compound	symmetry	system	theory	remark	result
CuVO3	Im-3	-0.8% biaxial strain in the (111) plane	PBEsol	-	mean density of states in a window of roughly ±0.4 eV centred on E_F 0.542 states/eV per atom; elastic strain energy 1.496 meV/atom; average in-plane stress (σ_xx + σ_yy)/2 (tensile > 0) -2.799 GPa
orthorhombic-I hafnium(IV) oxide	#61	CB electrons	r2SCAN + spin-orbit coupling	-	(PF/τ)_max (300 K) 16 ×10¹⁰ W/(m K² s); (PF/τ)_max (600 K) 34 ×10¹⁰ W/(m K² s); (PF/τ)_max (900 K) 46 ×10¹⁰ W/(m K² s)
Ta4AlC3(0001) [P6_3/mmc]/W(111) [Im-3m] stack, coincidence cell 4	-	-	r2SCAN+rVV10	-	ideal work of separation 4.62 J/m^2; shortest interfacial contact distance 2.55 Å; contact potential difference V_CPD 0.718 eV
KSnS4	P21/c	-	r2SCAN+rVV10	-	bulk modulus 24 GPa
Pb2Zn2Se3Te	Pm	-	mBJ	-	hole effective mass (harmonic mean over directions) 0.799 m₀
Ba2Si5N8	Pmn21	Ni on Si's site, site 4b at 0.25 0.66 0.19	r2SCAN with HSE06 band edges	further charges may be stable	(−/0) thermodynamic transition level above the valence band edge 0.97 eV; (−/0) thermodynamic transition level below the conduction band edge 3.16 eV; (2−/−) thermodynamic transition level above the valence band edge 2.39 eV; (2−/−) thermodynamic transition level below the conduction band edge 1.74 eV; (3−/2−) thermodynamic transition level above the valence band edge 4.01 eV; (3−/2−) thermodynamic transition level below the conduction band edge 0.12 eV
RhLa6Se3S2	#12	-	r2SCAN+rVV10	-	shear modulus G 34.7 GPa; Young's modulus 90.3 GPa; transverse contraction ratio 0.30; ρ 6.34 g/cm³; bulk modulus B 75.4 GPa; universal anisotropy index A^U 0.94
ScPd9Sb2	P4/mmm	-	r²SCAN	-	number of 3d electrons per scandium atom in filled states 1.7; E_F-referenced center of mass of the occupied Sc 3d partial DOS -2.86 eV; number of 4d electrons per palladium atom in filled states 9.4; E_F-referenced center of mass of the occupied Pd 4d partial DOS -3.09 eV; number of 5s electrons per antimony atom in filled states 1.6; E_F-referenced center of mass of the occupied Sb 5s partial DOS -10.10 eV